According to r2SCAN with HSE06 band edges, the point defect N_O in TlHCO₂ in Pnna has a trap level E_t − E_v (+1/0) of 0.99 eV, a trap depth E_c − E_t (+1/0) of 3.42 eV, a trap level E_t − E_v (0/−1) of 1.82 eV and a trap depth E_c − E_t (0/−1) of 2.58 eV.
At the r²SCAN level, VRuAg₂ in P4/nmm shows an ε_2^inter(3 eV) of 15 and an ε_2^inter(5 eV) of 8.2.